* Sr$_{3}$Al$_{2}$Si$_{2}$ [Immm]: DFT-r2SCAN daylight through a 10 nm film 29 %, width of hyperbolic range 0.40 eV, mean interband ε2 from 800 to 2500 nm 7.6